Calculations on tetragonal Li<sub>6</sub>OsN<sub>4</sub> [P4<sub>2</sub>/nmc, No. 137] with r²SCAN yield a n(Os 5d) per atom summed over filled states of 5.5, a DOS-weighted average of E − E<sub>VBM</sub> over occupied Os 5d states of -5.90 eV, a n(N 2p) per atom summed over filled states of 4.5 and a DOS-weighted average of E − E<sub>VBM</sub> over occupied N 2p states of -4.34 eV.
Calculations on trigonal Ca<sub>3</sub>Ga<sub>3</sub>Si<sub>2</sub>TaO<sub>14</sub> [P321, No. 150] with SCAN+rVV10 (remark: doubtful: it includes the strain energy of another functional's geometry) yield a heat of formation of -2.98 eV per atom.